| crystal | symmetry | functional | conventional cell volume (12 atoms) [Å³] |
|---|---|---|---|
| Ag2V3S6Te | P-62m | LDA | 198.3 |